{"formula": "monoclinic Sn7GeAs8Se8", "sg": "No. 3", "case": "at 2 GPa", "xc": "PET-OMat-S+D3(BJ) (machine-learned potential)", "remark": "without LO-TO splitting", "highest zone-center phonon frequency [cm⁻¹]": 281}
{"formula": "rhombohedral RbLaTl2Br6", "sg": "No. 146", "xc": "GGA-PBEsol", "remark": "without LO-TO splitting", "highest zone-center phonon frequency [cm⁻¹]": 154}
{"formula": "trigonal Al2Ga2P3As", "sg": "No. 156", "xc": "HSE", "remark": "without LO-TO splitting", "highest zone-center phonon frequency [cm⁻¹]": 451}
{"formula": "V4FeW3", "sg": "Im-3m", "case": "+1.8% shear strain between [110] and [001]", "xc": "GGA-PBEsol", "remark": "without LO-TO splitting", "highest zone-center phonon frequency [cm⁻¹]": 327}
{"formula": "cubic Rh3Ir", "sg": "No. 221", "case": "uniaxial strain ∥ [001]: -3%", "xc": "GAM", "remark": "without LO-TO splitting", "highest zone-center phonon frequency [cm⁻¹]": 251}
{"formula": "monoclinic C20H8S2", "sg": "No. 14", "xc": "PET-OMAD-S+D3(BJ) (machine-learned potential)", "remark": "without LO-TO splitting", "highest zone-center phonon frequency [cm⁻¹]": 3099}
{"formula": "cubic InSnSb", "sg": "No. 216", "xc": "PBEsol+D3", "remark": "without LO-TO splitting", "highest zone-center phonon frequency [cm⁻¹]": 112}
{"formula": "rhombohedral Mn2Fe3Co3", "sg": "No. 166", "xc": "PET-OMat-S (machine-learned potential)", "remark": "without LO-TO splitting", "highest zone-center phonon frequency [cm⁻¹]": 290}
{"formula": "cubic GaVO4", "sg": "No. 216", "case": "at the lattice parameters of AlVO4", "xc": "HSE", "remark": "without LO-TO splitting", "highest zone-center phonon frequency [cm⁻¹]": 1161}
{"formula": "tetragonal YbClF", "sg": "No. 129", "xc": "r²SCAN", "remark": "without LO-TO splitting", "highest zone-center phonon frequency [cm⁻¹]": 334}
{"formula": "tetragonal FePt4Co4", "sg": "No. 139", "xc": "PET-OMat-S (machine-learned potential)", "remark": "without LO-TO splitting", "highest zone-center phonon frequency [cm⁻¹]": 253}
{"formula": "tetragonal HfAl2Mn3", "sg": "No. 123", "case": "applied [100]–[001] shear of +5.4%", "xc": "GGA-PBEsol", "remark": "without LO-TO splitting", "highest zone-center phonon frequency [cm⁻¹]": 343}
{"formula": "monoclinic NaTl2TaO4", "sg": "No. 8", "xc": "GGA-PBEsol", "remark": "without LO-TO splitting", "highest zone-center phonon frequency [cm⁻¹]": 825}
{"formula": "trigonal W2AgCuAl8", "sg": "No. 149", "xc": "MACE-MPA-0 (machine-learned potential)", "remark": "without LO-TO splitting", "highest zone-center phonon frequency [cm⁻¹]": 317}
{"formula": "tetragonal Ga3BP4", "sg": "No. 115", "case": "(001) biaxial strain, ε = +0.75%", "xc": "r²SCAN", "remark": "without LO-TO splitting", "highest zone-center phonon frequency [cm⁻¹]": 640}
{"formula": "MgLaIr2Ge2", "sg": "P-3m1", "xc": "r²SCAN", "remark": "without LO-TO splitting", "highest zone-center phonon frequency [cm⁻¹]": 278}